{"formula": "ZnLaCa2", "sg": "I4/mmm, tetragonal", "xc": "r2SCAN meta-GGA", "L* (CIELAB colour)": 84, "color coordinate a*": -1, "CIELAB b*": 8, "colour coordinate C* (CIELAB)": 8}
{"formula": "CdNaAs", "sg": "Pnma, orthorhombic", "case": "Mg-on-Na substitution (MgNa)", "xc": "r2SCAN with HSE06 band edges", "(+1/0) thermodynamic transition level above the valence band edge [eV]": 0.23, "(+1/0) thermodynamic transition level below the conduction band edge [eV]": 0.00}